First-principles data

When ZrAs (space group Fm-3m, No. 225) is calculated with r2SCAN meta-GGA, the cell volume (Z = 4) is 162.9 Å³.